compound & space group & method & result \\
\hline
TaNbAu3 & Cmcm & WC & cell volume V 343.3 Å³; number of atoms in the cell 20 \\
BaWO4 & I-42m & PBE & cell volume V 232.6 Å³; number of formula units Z 2 \\